Computed values

Within HSE06, YInO3 [Pm-3m] is found to have a magnetic moment of 0.00 μB/formula unit.
Hf3NbN4 [R-3m] was studied in r²SCAN, where its magnetic moment equals 0.00 μB/formula unit.
Within r²SCAN, cubic LiPtCuSi [F-43m, no. 216] is found to have a magnetic moment of 0.00 μB/formula unit.
Within r2SCAN+rVV10, trigonal H$_2$FeO$_2$ [P-3m1, no. 164] (remark: other calculations of this phase find no net moment) is found to have a magnetic moment of 4.0 μB/formula unit.
Within r2SCAN+rVV10, rocksalt scandium monobismuthide is found to have a magnetic moment of 0.00 μB/formula unit.
orthorhombic CoPtPd$_2$ [Pmm2, no. 25] was studied in GGA-PBEsol (remark: another spin order may be lower), where its magnetic moment equals 2.96 μB/formula unit.
Within GGA-PBEsol, Ag2CoSiO4 [I-42m] (remark: another spin order may be lower) is found to have a magnetic moment of 3.10 μB/formula unit.
Within HSE06, trigonal Na$_8$Tl$_7$Ni$_8$ScF$_{48}$ [P312, no. 149] (remark: the magnetic order is undecided) is found to have a magnetic moment of 0.00 μB/formula unit.
monoclinic Zr$_3$AsTe$_3$ [P2$_1$/m, no. 11] was studied in r²SCAN, where its magnetic moment equals 0.00 μB/formula unit.
Within GGA-PBEsol, tetragonal SmGd$_2$AlN [P4/mmm, no. 123] (remark: another spin order may be lower) is found to have a magnetic moment of 20.10 μB/formula unit.
triclinic TcCl$_2$F$_5$ [P-1, no. 2] was studied in r2SCAN+rVV10, where its magnetic moment equals 0.00 μB/formula unit.
Within HSE06, tetragonal lutetium oxide fluoride (LuOF) [P4/nmm, no. 129] is found to have a magnetic moment of 0.00 μB/formula unit.
orthorhombic AuSiAsTe [I2$_1$2$_1$2$_1$, no. 24] was studied in r2SCAN+rVV10, where its magnetic moment equals 0.00 μB/formula unit.
orthorhombic CdMnTe$_2$ [Pmn2$_1$, no. 31] was studied in LDA (remark: not the ground state), where its magnetic moment equals 4.98 μB/formula unit.
orthorhombic ZnNi$_4$O$_5$ [Immm, no. 71] was studied in r2SCAN+U, where its magnetic moment equals 0.00 μB/formula unit.
cubic Sc$_2$BeAl [Fm-3m, no. 225] was studied in r²SCAN, where its magnetic moment equals 0.00 μB/formula unit.
Cl6CsK2Tb [No. 146] was studied in GGA-PBEsol (remark: 4f moments left out), where its magnetic moment equals 0.00 μB/formula unit.
Within r²SCAN, monoclinic Sr$_2$MnMoO$_6$ is found to have a magnetic moment of 0.00 μB/formula unit.
G-phase Ta6Fe16Si7 [Fm-3m] was studied in r²SCAN, where its magnetic moment equals 0.00 μB/formula unit.
AuBi4S3Te5 [No. 160] was studied in r²SCAN (remark: the magnetic order is undecided), where its magnetic moment equals 1.09 μB/formula unit.
Within r²SCAN, cubic ZrW$_2$ [Fd-3m, no. 227] is found to have a magnetic moment of 0.00 μB/formula unit.
Within OFR2, trigonal Ti$_3$Fe$_3$CN$_5$ [P3m1, no. 156] (remark: another spin order may be lower) is found to have a magnetic moment of 6.42 μB/formula unit.
Within r²SCAN, rhombohedral Zr$_2$MnFe$_3$ [R-3m, no. 166] is found to have a magnetic moment of 7.10 μB/formula unit.
orthorhombic RaAmTa$_2$O$_7$ [Immm, no. 71] was studied in r²SCAN, where its magnetic moment equals 0.00 μB/formula unit.
trigonal Ni$_2$GaAl$_2$ [P-3m1, no. 164] was studied in GGA-PBE, where its magnetic moment equals 0.00 μB/formula unit.
Within r2SCAN+rVV10, Tb5SbTe5 [C2/m] (remark: 4f moments left out) is found to have a magnetic moment of 0.00 μB/formula unit.
Within r²SCAN, orthorhombic Li$_2$Ce$_2$Ge$_3$ [Cmcm, no. 63] is found to have a magnetic moment of 0.00 μB/formula unit.
Within r²SCAN, WO3 [P2/c] is found to have a magnetic moment of 0.00 μB/formula unit.
cubic chromium mononitride was studied in PBE+D2 (remark: not the ground state), where its magnetic moment equals 2.38 μB/formula unit.
Within GGA-PBE, cubic PtCuBe$_2$ [Fm-3m, no. 225] is found to have a magnetic moment of 0.00 μB/formula unit.
monoclinic Rb$_2$Na$_2$Bi$_2$Ge$_2$O$_7$(CO$_3$)$_2$ [C2, no. 5] was studied in r²SCAN, where its magnetic moment equals 0.00 μB/formula unit.
tetragonal MnCo$_3$Al$_2$ [P4/mmm, no. 123] was studied in r2SCAN+SOC (remark: other calculations of this phase find no net moment), where its magnetic moment equals 4.71 μB/formula unit.